Computed values

1. SnTe (space group Cmc21): r2SCAN+rVV10 cell volume V 258.2 Å³, number of formula units Z 4, volume per atom 32.27 Å³